{"compound": "Ti4MoC4", "space_group": "I4/m", "method": "r2SCAN meta-GGA", "density [g/cm³]": 5.54, "energy above competing phases [meV/atom]": 66, "cohesive energy [eV/atom]": 6.90, "states at Fermi level [per eV per atom]": 0.41}